First-principles data

tetragonal Ba2 Cu2 F2 S1 Se1 (space group P4mm) was studied in DFT (r2SCAN), where its largest component of the Pockels tensor equals 0.91 pm/V, its largest product of the cubed refractive index and the Pockels coefficient equals 10.2 pm/V and its highest n³r normalized by the relative permittivity in the field direction equals 0.75 pm/V.
Within DFT (r2SCAN), irarsite (IrAsS) (space group P213) is found to have a largest component of the Pockels tensor of 0.12 pm/V, a largest product of the cubed refractive index and the Pockels coefficient of 6.18 pm/V, a highest n³r normalized by the relative permittivity in the field direction of 0.37 pm/V and a n of 3.719.
Within DFT (r2SCAN), Te2O5 (space group P21) is found to have a largest component of the Pockels tensor of 7.44 pm/V, a largest product of the cubed refractive index and the Pockels coefficient of 71.7 pm/V and a highest n³r normalized by the relative permittivity in the field direction of 4.36 pm/V.
Within DFT (r2SCAN), orthorhombic Ag1 B3 O5 (space group Pna2₁) is found to have a largest component of the Pockels tensor of 1.12 pm/V, a largest product of the cubed refractive index and the Pockels coefficient of 6.49 pm/V and a highest n³r normalized by the relative permittivity in the field direction of 0.83 pm/V.
β-tin(II) tetraborate was studied in DFT (r2SCAN), where its largest component of the Pockels tensor equals 7.30 pm/V, its largest product of the cubed refractive index and the Pockels coefficient equals 52.2 pm/V and its highest n³r normalized by the relative permittivity in the field direction equals 2.76 pm/V.
Within DFT (r2SCAN), orthorhombic ordered Mg₀.₅Zn₀.₅S (space group Pmc2₁) is found to have a largest component of the Pockels tensor of 0.41 pm/V, a largest product of the cubed refractive index and the Pockels coefficient of 3.98 pm/V and a highest n³r normalized by the relative permittivity in the field direction of 0.52 pm/V.
La2AgCuO2Te2 (space group P-4m2) was studied in DFT (r2SCAN), where its largest component of the Pockels tensor equals 1.58 pm/V, its largest product of the cubed refractive index and the Pockels coefficient equals 35.1 pm/V and its highest n³r normalized by the relative permittivity in the field direction equals 1.84 pm/V.
hexagonal Se4 Te2 W3 (space group P-6m2) was studied in r2SCAN and r2SCAN+rVV10, where its largest component of the Pockels tensor equals 0.32 pm/V, its largest product of the cubed refractive index and the Pockels coefficient equals 20.0 pm/V and its highest n³r normalized by the relative permittivity in the field direction equals 1.28 pm/V.
Within r2SCAN and r2SCAN+rVV10, C3H4AgN3 (space group Pna21) is found to have a largest component of the Pockels tensor of 1.07 pm/V, a largest product of the cubed refractive index and the Pockels coefficient of 5.81 pm/V and a highest n³r normalized by the relative permittivity in the field direction of 1.51 pm/V.
ZnInAlTe3Se (space group P1) was studied in r2SCAN and r2SCAN+rVV10, where its largest component of the Pockels tensor equals 6.30 pm/V, its largest product of the cubed refractive index and the Pockels coefficient equals 144 pm/V and its highest n³r normalized by the relative permittivity in the field direction equals 13.3 pm/V.
18H-carborundum was studied in DFT (r2SCAN), where its largest component of the Pockels tensor equals 0.29 pm/V, its largest product of the cubed refractive index and the Pockels coefficient equals 4.99 pm/V and its highest n³r normalized by the relative permittivity in the field direction equals 0.51 pm/V.